Compound & Space group & Theory & Result \\
\hline
Hf6PtSb2 & P-62m & r2SCAN & field gradient's asymmetry (Sb) 0.00 \\
cubic MnTl2Cl6 & Fm-3m & r2SCAN+U+rVV10 & field gradient's asymmetry (Cl) 0.00; quadrupole coupling size (Cl) 35.8 MHz; highest NQR line (Cl) 17.9 MHz \\
rhombohedral Ta2CSb2 & R-3m & r2SCAN+rVV10 & field gradient's asymmetry (Sb) 0.00; quadrupole coupling size (Sb) 434 MHz; highest NQR line (Sb) 130 MHz \\
rhombohedral Al3AuHf2 & R-3m & r2SCAN & field gradient's asymmetry (Hf) 0.00; field gradient Vzz (Al) 0.90 ×10²¹ V/m²; field gradient's asymmetry (Al) 0.05 \\
tetragonal GaPtMg2Ba & P4/mmm & r2SCAN & field gradient's asymmetry (Ga) 0.00; quadrupole coupling size (Ga) 76.7 MHz; highest NQR line (Ga) 38.4 MHz \\
cubic Al3BaGe3 & Pm-3n & r2SCAN & field gradient's asymmetry (Ge) 0.00; quadrupole coupling size (Ge) 17.7 MHz; highest NQR line (Ge) 2.95 MHz \\